Computed values

monoclinic Ca$_{5}$SeS$_{4}$ (space group C2/m), selenium antisite on the sulfur site (SeS), Wyckoff position 4i (0.4, 0, 0.1), at the chemical potential limit that most favours the defect
functional: r²SCAN with HSE06 band edges
formation energy (E$_{F}$ = E$_{g}$/2): 0.06 eV

Ti2AgN (space group R-3m)
functional: r2SCAN meta-GGA
E$_{form}$: -1.02 eV/atom

monoclinic Y$_{5}$B (space group C2/m)
functional: r2SCAN meta-GGA
remark: doubtful: this method may have relaxed the cell to another structure than the given one
average DOS within approximately ±0.4 eV of the Fermi level: 1.441 states/eV per atom
maximum phonon frequency at Γ (simulation cell): 459.1 cm^-1

monoclinic MnNbVSe$_{4}$ (space group Cm)
functional: r2SCAN meta-GGA
elastic modulus c$_{11}$: 114 GPa
elastic modulus c$_{12}$: 33.6 GPa
elastic modulus c$_{13}$: 35.6 GPa
elastic modulus c$_{22}$: 110 GPa
elastic modulus c$_{23}$: 35.6 GPa
elastic modulus c$_{33}$: 112 GPa

hexagonal InGeSb (space group P6$_{3}$mc), using the InSnSb cell parameters
functional: r2SCAN meta-GGA
frequency of the lowest Γ-point optical mode (negative values denote imaginary frequencies): 27.79 cm^-1

monoclinic C$_{5}$H$_{13}$ClN$_{2}$O$_{2}$ (space group P2$_{1}$)
functional: r²SCAN+rVV10
NN H–N separation: 1.03 Å
NN C–H separation: 1.09 Å
NN C–O separation: 1.25 Å
NN H–Cl separation: 2.15 Å

HgZnSe2 (space group R3m)
functional: r²SCAN+rVV10
shear modulus G: 18.7 GPa
Young's modulus of elasticity: 50.6 GPa
lateral contraction ratio ν: 0.36
density: 6.89 g cm⁻³
bulk modulus (K): 58.4 GPa
universal anisotropy: 1.1

orthorhombic BaInP (space group Pnma)
functional: PET-OMat-S (machine-learned potential)
Voigt–Reuss–Hill shear modulus: 21.52 GPa
Hill-averaged Young's modulus: 54.26 GPa
Poisson's ratio (Hill): 0.261
speed of sound (longitudinal, polycrystalline): 3.632 km/s
v$_{t}$ (polycrystal): 2.067 km/s
θ$_{D}$^el: 217.5 K

monoclinic Ni(H$_{2}$PO$_{4}$)$_{2}$·2H$_{2}$O (space group P2$_{1}$/c)
functional: r²SCAN+U+rVV10
Ni root mean square displacement (1D RMSD) at 0 K: 0.042 Å
H root mean square displacement (1D RMSD) at 0 K: 0.130 Å
P root mean square displacement (1D RMSD) at 0 K: 0.045 Å
O root mean square displacement (1D RMSD) at 0 K: 0.065 Å

HZO (space group I4$_{1}$/a)
functional: r2SCAN meta-GGA
frequency of the lowest Γ-point optical mode (negative values denote imaginary frequencies): 74.38 cm^-1
direction-averaged lattice contribution to the thermal conductivity at 300 K: 3.595 W m-1 K-1
phonon thermal conductivity κ$_{ph}$ in the plane normal to c at 300 K: 3.863 W m-1 K-1
lattice thermal conductivity (κ$_{xx}$ + κ$_{yy}$ + κ$_{zz}$)/3 at 300 K with one isotope per element: 3.600 W m-1 K-1

SrTe2O5 (space group P21/c)
functional: r2SCAN meta-GGA
NN Te–O separation: 1.85 Å
NN Sr–O separation: 2.47 Å

trigonal W$_{3}$Mn$_{8}$Al (space group P3m1)
functional: r2SCAN meta-GGA
average W Bader charge: -0.09 e
average Mn Bader charge: -0.12 e
average Al Bader charge: 1.19 e

rhombohedral Hg$_{2}$SeTe (space group R3m)
functional: r2SCAN meta-GGA
a: 4.515 Å
c-axis lattice parameter: 44.15 Å

tetragonal ZrFe$_{4}$Ga$_{8}$ (space group I4/mmm)
functional: r2SCAN meta-GGA
magnetic moment per atom: 0.00 μB per atom

Li2AgTiF8 (space group Cmmm)
functional: r2SCAN meta-GGA
magnetic moment per atom: 0.00 μB per atom

monoclinic Sr$_{2}$Ca$_{2}$P$_{3}$ (space group C2/m)
functional: r²SCAN+rVV10
magnetic moment per atom: 0.00 μB per atom